Computed values

Within PBEsol+DMFT at 600 K with a fixed double counting, Co3Si (Fm-3m) (double counting: fixed, bands: pbesol, kelvin: 600) is found to have a relative DMFT spectral weight of the magnetic ions at the poorer gap edge (taken as 0 for no gap or a gap set by a wide band) of 0.00 %. Within r²SCAN+DMFT at 600 K with no U on the anions, CuSiO3 (Pmma) (double counting: following, bands: r2scan, kelvin: 600) is found to have a relative DMFT spectral weight of the magnetic ions at the poorer gap edge (taken as 0 for no gap or a gap set by a wide band) of 38 %. Within r²SCAN+DMFT at 600 K with a fixed double counting, Mg2MnH6 (Fm-3m) (double counting: fixed, bands: r2scan, kelvin: 600) is found to have a relative DMFT spectral weight of the magnetic ions at the poorer gap edge (taken as 0 for no gap or a gap set by a wide band) of 0.00 %. Ti2MoMn2AlC4 (P-6m2) (double counting: fixed, bands: r2scan, kelvin: 600) was studied in r²SCAN+DMFT at 600 K with a fixed double counting, where its relative DMFT spectral weight of the magnetic ions at the poorer gap edge (taken as 0 for no gap or a gap set by a wide band) equals 0.00 %. Within r²SCAN+DMFT at 600 K with a fixed double counting, La3V4O12 (Pm) (double counting: fixed, bands: r2scan, kelvin: 600) is found to have a relative DMFT spectral weight of the magnetic ions at the poorer gap edge (taken as 0 for no gap or a gap set by a wide band) of 0.00 %.